DFT-r2SCAN gives Pt2Li2B [P4/mbm, No. 127] a net magnetic moment of 0.00 μB/formula unit.